[r2SCAN+rVV10] Nb4AlC3(0001)/Bi2Se3O10(110) stack (remark: this method failed a lab check: work of separation): work of interfacial separation = 2.63 J/m^2